DFT results

HSE predicts that ZnBr₃ (C2, monoclinic) has a volume of 36.4 Å³ per atom.